r2SCAN meta-GGA predicts that Ca<sub>3</sub>NiMnO<sub>6</sub> in R-3c, #167 (-3.6% biaxial strain in (11-20), no Poisson relaxation) (remark: not the ground state) has a mean distance to the nearest neighbour of 2.010 Å, a shortest distance from Ni to its first shell of neighbours of 2.059 Å and a longest distance from Ni to its first shell of neighbours of 2.082 Å.

r2SCAN meta-GGA gives Sc<sub>5</sub>HfIr<sub>6</sub> in Immm, #71 a states at the Fermi level per eV per atom of its element (Sc 3d) of 0.21, a states at the Fermi level per eV per atom of its element (Hf 5d) of 0.27 and a states at the Fermi level per eV per atom of its element (Ir 5d) of 0.63.

r2SCAN+rVV10 with HSE06 band edges gives a Te vacancy (V<sub>Te</sub>) in Cd<sub>2</sub>ZnTe<sub>2</sub>Se in Cmc2<sub>1</sub>, #36 (in the growth environment that most promotes this defect) a formation energy with Fermi level at valence band top (charge +2) of 0.19 eV, a formation energy with Fermi level at valence band top (charge 0) of 1.55 eV, a formation energy with Fermi level at valence band top (charge -1) of 3.54 eV and a formation energy with Fermi level at valence band top (charge -2) of 5.11 eV.

DFT (PBEsol) gives chalcopyrite-type CuPN<sub>2</sub> (-2.4% uniaxial deformation along [001]) a lowest optical phonon at the zone centre (negative if imaginary) of 114.8 cm⁻¹, a mean electronic relative permittivity of 6.823, a long-wavelength refractive index (mean over directions) of 2.612 and a birefringence (extraordinary less ordinary index) of -0.055.

vdW-DF2 gives hexagonal CrH an isotropic shear modulus of 130 GPa, an isotropic Young's modulus of 325 GPa, an isotropic Poisson's ratio of 0.249, an elastic constant C11 of 369 GPa, an elastic constant C12 of 148 GPa and an elastic constant C13 of 128 GPa.

r2SCAN+rVV10 predicts that Mn<sub>2</sub>ZrWO<sub>8</sub>(010) surface in Cmmm, #65 (3.5 Å thick layer) (remark: not the ground state) has a net moment of 0.67 μB/atom.

r2SCAN+SOC gives PtSi3P2 in P1 (remark: The undoped crystal's own electrons and holes change the coefficient by 10 μV/K or more up to 10¹⁹ per cm³ at 900 K, and the second set's often at heavier doping and lower temperature too. Those values hang on the gap, and on giving electrons and holes the same relaxation time. r2SCAN usually makes a gap too narrow. HSE06 gives these bands a gap of 1.00 eV) a undoped conductivity over relaxation time (best conducting, 600 K) of 0.0086 ×10¹⁸ per Ω m s, a undoped conductivity over relaxation time (best conducting, 900 K) of 0.16 ×10¹⁸ per Ω m s, a undoped conductivity over relaxation time (second, 600 K) of 0.0072 ×10¹⁸ per Ω m s, a undoped conductivity over relaxation time (second, 900 K) of 0.12 ×10¹⁸ per Ω m s, a undoped conductivity over relaxation time (third, 600 K) of 0.0020 ×10¹⁸ per Ω m s and a undoped conductivity over relaxation time (third, 900 K) of 0.050 ×10¹⁸ per Ω m s.

r2SCAN with HSE06 band edges gives largely disordered HfPb on top of ZrO<sub>2</sub>, with 2 interfacial O atoms per nm² (remark: a learned potential made the glass; doubtful) a hole barrier of 4.223 eV.